{"formula": "ordered Zr0.25Ti0.75O2", "sg": "Pm", "xc": "rigid-ion Morse (force field)", "conventional cell volume (12 atoms) [Å³]": 143.6}
{"formula": "AlHfInTi", "sg": "I4/mmm", "xc": "vdW-DF2", "conventional cell volume [Å³]": 320.2, "number of formula units Z": 4}
{"formula": "Al8Mn4Ti", "sg": "I4/mmm", "xc": "MACE-MPA-0 (machine-learned potential)", "conventional cell volume (Z = 2) [Å³]": 368.5, "volume per atom [Å³]": 14.17}
{"formula": "F2Mn9O8", "sg": "Amm2", "xc": "r2SCAN+U", "conventional cell volume (Z = 2) [Å³]": 500.1}
{"formula": "K2O7P2Sn", "sg": "P2_1/c", "xc": "DFT (r2SCAN)", "conventional cell volume [Å³]": 769.9, "number of atoms in the cell": 48}
{"formula": "Cd7Te8Zn", "sg": "F-43m", "xc": "r2SCAN+rVV10", "conventional cell volume [Å³]": 2173, "number of formula units Z": 4}
{"formula": "Ni2ScY5Zn4", "sg": "C2/m", "xc": "DFT (PBEsol)", "conventional cell volume (Z = 2) [Å³]": 480.7, "volume per atom [Å³]": 20.03}
{"formula": "LiPbCl3", "sg": "R3c", "xc": "r2SCAN+rVV10", "conventional cell volume (hexagonal axes) [Å³]": 710.7, "number of formula units Z": 6, "volume per atom [Å³]": 23.69}
{"formula": "Ag2AuPd5", "sg": "P2/m", "xc": "DFT (LDA)", "conventional cell volume [Å³]": 118.7, "number of formula units Z": 1, "volume per atom [Å³]": 14.84}
{"formula": "perovskite europium titanate", "sg": "Pm-3m", "xc": "DFT (PBE)", "conventional cell volume (Z = 1) [Å³]": 60.50}
{"formula": "A7 antimony", "xc": "DFT (PBEsol)", "conventional cell volume (hexagonal axes) [Å³]": 177.7, "number of atoms in the cell": 6}
{"formula": "ordered MgPbSe0.5Te1.5", "sg": "P-4m2", "xc": "PET-OMat-S (machine-learned potential)", "conventional cell volume (8 atoms) [Å³]": 314.6}
{"formula": "MoRh2", "sg": "Pnma", "xc": "PET-OMat-S (machine-learned potential)", "conventional cell volume (12 atoms) [Å³]": 173.5}
{"formula": "Pb4SeSnTe4", "sg": "R3m", "xc": "DFT (PBEsol)", "conventional cell volume (hexagonal axes, 30 atoms) [Å³]": 957.0}
{"formula": "Ca6Cu22Mg", "sg": "I4mm", "xc": "DFT (r2SCAN)", "conventional cell volume [Å³]": 927.4, "number of atoms in the cell": 58}
{"formula": "AlRu2Ti", "sg": "P4/mmm", "xc": "PET-OMat-S (machine-learned potential)", "conventional cell volume (Z = 1) [Å³]": 56.25, "volume per atom [Å³]": 14.06}
{"formula": "CsO6Pa2", "sg": "Fd-3m", "xc": "DFT (r2SCAN)", "conventional cell volume (Z = 8) [Å³]": 1485}
{"formula": "Gd3InC", "sg": "Pm-3m", "xc": "DFT (PBE)", "conventional cell volume (5 atoms) [Å³]": 123.5, "volume per atom [Å³]": 24.69}
{"formula": "IrNiP", "sg": "F-43m", "xc": "DFT (r2SCAN)", "conventional cell volume [Å³]": 156.2, "number of formula units Z": 4}
{"formula": "AsPTa2", "sg": "P-6m2", "xc": "DFT (PBE)", "conventional cell volume [Å³]": 67.10, "number of formula units Z": 1}
{"formula": "AsIn6N3P2", "sg": "Pmm2", "xc": "MS-PBEl", "conventional cell volume (Z = 1) [Å³]": 206.8, "volume per atom [Å³]": 17.24}
{"formula": "O19Sr8V6", "sg": "C2", "xc": "r2SCAN+U", "conventional cell volume [Å³]": 845.5, "number of atoms in the cell": 66}
{"formula": "ScY", "sg": "P-6m2", "xc": "PET-OMat-S (machine-learned potential)", "conventional cell volume [Å³]": 57.41, "number of atoms in the cell": 2}
{"formula": "zinc-blende InAs", "sg": "F-43m", "xc": "DFT (r2SCAN)", "conventional cell volume [Å³]": 228.1, "number of formula units Z": 4}
{"formula": "GeNbO4", "sg": "R-3m", "xc": "MACE-MPA-0 (machine-learned potential)", "conventional cell volume (hexagonal axes) [Å³]": 191.4, "number of formula units Z": 3}
{"formula": "Mg3BeS2Se2", "sg": "R3m", "xc": "DFT (r2SCAN)", "conventional cell volume (hexagonal axes, 24 atoms) [Å³]": 535.2}
{"formula": "Hf5In2Rh8Ti", "sg": "P2/m", "xc": "DFT (PBEsol)", "conventional cell volume [Å³]": 264.8, "number of formula units Z": 1}
{"formula": "Ag", "sg": "Fm-3m", "xc": "PBE+D3", "conventional cell volume [Å³]": 67.55, "number of atoms in the cell": 4, "volume per atom [Å³]": 16.89}
{"formula": "AuCuRhY", "sg": "Pmmm", "xc": "r2SCAN+SOC", "conventional cell volume [Å³]": 67.36, "number of formula units Z": 1}
{"formula": "Co5O8", "sg": "C2", "xc": "r2SCAN+U", "conventional cell volume (26 atoms) [Å³]": 257.4}
{"formula": "CoNb2", "sg": "I4/mcm", "xc": "r2SCAN+rVV10", "conventional cell volume [Å³]": 183.3, "number of atoms in the cell": 12}
{"formula": "CCrMo", "sg": "I-4m2", "xc": "PET-OMat-S (machine-learned potential)", "conventional cell volume (12 atoms) [Å³]": 136.8, "volume per atom [Å³]": 11.40}